Computed values

Calculations on orthorhombic Y3MnO6 (Cmc21, #36) with r2SCAN+U yield a stiffness matrix element C11 of 239 GPa, a stiffness matrix element C12 of 96.1 GPa, a stiffness matrix element C13 of 90.7 GPa, a stiffness matrix element C22 of 272 GPa, a stiffness matrix element C23 of 70.0 GPa and a stiffness matrix element C33 of 322 GPa.
With r²SCAN, we obtain for BiCuO3 (Pnma) a stiffness matrix element C11 of 66.7 GPa, a stiffness matrix element C12 of 33.0 GPa, a stiffness matrix element C13 of 31.8 GPa, a stiffness matrix element C22 of 103 GPa, a stiffness matrix element C23 of 30.8 GPa and a stiffness matrix element C33 of 53.0 GPa.
With r2SCAN+rVV10, we obtain for LaBi3Se6 (P21/m) a stiffness matrix element C46 of 3.2 GPa.
With r²SCAN, we obtain for monoclinic ZnInGaSe2S2 (C2, #5) a stiffness matrix element C44 of 34.9 GPa, a stiffness matrix element C55 of 15.6 GPa, a stiffness matrix element C66 of 33.3 GPa, a stiffness matrix element C15 of -0.4 GPa, a stiffness matrix element C25 of 0.1 GPa and a stiffness matrix element C35 of 0.9 GPa.
With r²SCAN, we obtain for orthorhombic NdCoSi2 (Cmcm, #63) a stiffness matrix element C44 of 80.5 GPa, a stiffness matrix element C55 of 50.8 GPa and a stiffness matrix element C66 of 76.9 GPa.
Calculations on monoclinic HfTi4Ru (C2/m, #12) with r²SCAN yield a stiffness matrix element C44 of 67.3 GPa, a stiffness matrix element C55 of 69.8 GPa, a stiffness matrix element C66 of 74.9 GPa, a stiffness matrix element C15 of 3.9 GPa, a stiffness matrix element C25 of -3.0 GPa and a stiffness matrix element C35 of -6.2 GPa.
Calculations on monoclinic La3Pd2Al4 (C2/m, #12) with r²SCAN yield a stiffness matrix element C44 of 42.4 GPa, a stiffness matrix element C55 of 31.9 GPa, a stiffness matrix element C66 of 35.1 GPa, a stiffness matrix element C15 of -10.1 GPa, a stiffness matrix element C25 of -6.4 GPa and a stiffness matrix element C35 of -9.9 GPa.
Calculations on monoclinic Y6AuS5 (C2/m, #12) with r²SCAN yield a stiffness matrix element C11 of 151 GPa, a stiffness matrix element C12 of 46.2 GPa, a stiffness matrix element C13 of 63.3 GPa, a stiffness matrix element C22 of 151 GPa, a stiffness matrix element C23 of 63.5 GPa and a stiffness matrix element C33 of 133 GPa.
Calculations on CaFe2O4-type CaGa2O4 with r²SCAN yield a stiffness matrix element C44 of 100 GPa, a stiffness matrix element C55 of 106 GPa and a stiffness matrix element C66 of 88.7 GPa.
With r²SCAN, we obtain for tetragonal Ti2WSn (P4/mmm, #123) a stiffness matrix element C11 of 223 GPa, a stiffness matrix element C12 of 141 GPa, a stiffness matrix element C13 of 113 GPa, a stiffness matrix element C33 of 239 GPa, a stiffness matrix element C44 of 83.5 GPa and a stiffness matrix element C66 of 68.8 GPa.
Calculations on triclinic C13H11NO5 (P-1, #2) with r2SCAN+rVV10 yield a stiffness matrix element C45 of 1.5 GPa, a stiffness matrix element C46 of 1.5 GPa and a stiffness matrix element C56 of 1.0 GPa.
With r2SCAN+U, we obtain for gillespite-type SrCrSi4O10 a stiffness matrix element C11 of 203 GPa, a stiffness matrix element C12 of 93.8 GPa, a stiffness matrix element C13 of 62.1 GPa, a stiffness matrix element C33 of 108 GPa, a stiffness matrix element C44 of 22.5 GPa and a stiffness matrix element C66 of 65.3 GPa.
With r²SCAN, we obtain for orthorhombic Hf2ZrIrAu2Al3 (Amm2, #38) a stiffness matrix element C11 of 240 GPa, a stiffness matrix element C12 of 124 GPa, a stiffness matrix element C13 of 128 GPa, a stiffness matrix element C22 of 242 GPa, a stiffness matrix element C23 of 103 GPa and a stiffness matrix element C33 of 242 GPa.
Calculations on rhombohedral Ba2Pt3O8 (R-3m, #166) with r²SCAN yield a stiffness matrix element C11 of 200 GPa, a stiffness matrix element C12 of 105 GPa, a stiffness matrix element C13 of 82.9 GPa, a stiffness matrix element C33 of 144 GPa, a stiffness matrix element C44 of 22.2 GPa and a stiffness matrix element C14 of -10.4 GPa.
Calculations on orthorhombic TaFeRuIr (Pmmm, #47) with r²SCAN yield a stiffness matrix element C11 of 378 GPa, a stiffness matrix element C12 of 250 GPa, a stiffness matrix element C13 of 250 GPa, a stiffness matrix element C22 of 340 GPa, a stiffness matrix element C23 of 145 GPa and a stiffness matrix element C33 of 352 GPa.
With r²SCAN, we obtain for ZrCo2B2 (I4/mmm) a stiffness matrix element C11 of 447 GPa, a stiffness matrix element C12 of 168 GPa, a stiffness matrix element C13 of 156 GPa, a stiffness matrix element C33 of 356 GPa, a stiffness matrix element C44 of 199 GPa and a stiffness matrix element C66 of 232 GPa.
With r2SCAN+U, we obtain for orthorhombic Cd(VO)2(PO4)2 (Fdd2, #43) a stiffness matrix element C11 of 181 GPa, a stiffness matrix element C12 of 79.3 GPa, a stiffness matrix element C13 of 98.2 GPa, a stiffness matrix element C22 of 205 GPa, a stiffness matrix element C23 of 94.2 GPa and a stiffness matrix element C33 of 276 GPa.
Calculations on triclinic C4H16Cl2CuN4O8 (P-1, #2) with r2SCAN+rVV10 yield a stiffness matrix element C24 of -1.0 GPa, a stiffness matrix element C25 of -3.1 GPa, a stiffness matrix element C26 of 1.6 GPa, a stiffness matrix element C34 of -0.9 GPa, a stiffness matrix element C35 of -3.5 GPa and a stiffness matrix element C36 of 0.3 GPa.
Calculations on triclinic C30H30Gd2N2O16 (P-1, #2) with r2SCAN+rVV10 yield a stiffness matrix element C11 of 49.2 GPa, a stiffness matrix element C12 of 24.7 GPa, a stiffness matrix element C13 of 27.2 GPa, a stiffness matrix element C22 of 60.7 GPa, a stiffness matrix element C23 of 15.5 GPa and a stiffness matrix element C33 of 25.3 GPa.
Calculations on tetragonal Y2RhPt3Ga4 (P-4m2, #115) with r²SCAN yield a stiffness matrix element C11 of 152 GPa, a stiffness matrix element C12 of 141 GPa, a stiffness matrix element C13 of 131 GPa, a stiffness matrix element C33 of 173 GPa, a stiffness matrix element C44 of 40.0 GPa and a stiffness matrix element C66 of 50.4 GPa.
Calculations on Ti4AlGe7 (I-4m2) with r²SCAN yield a stiffness matrix element C11 of 246 GPa, a stiffness matrix element C12 of 91.2 GPa, a stiffness matrix element C13 of 54.5 GPa, a stiffness matrix element C33 of 195 GPa, a stiffness matrix element C44 of 84.1 GPa and a stiffness matrix element C66 of 117 GPa.
With r²SCAN, we obtain for orthorhombic SiO2 (Cmcm, #63) a stiffness matrix element C44 of 60.1 GPa, a stiffness matrix element C55 of 30.2 GPa and a stiffness matrix element C66 of 65.4 GPa.
With r²SCAN, we obtain for alpha-Li3BO3 a stiffness matrix element C46 of -7.3 GPa.
With r²SCAN, we obtain for HoRhSn (P-62m) a stiffness matrix element C11 of 189 GPa, a stiffness matrix element C12 of 85.3 GPa, a stiffness matrix element C13 of 98.0 GPa, a stiffness matrix element C33 of 142 GPa and a stiffness matrix element C44 of 57.1 GPa.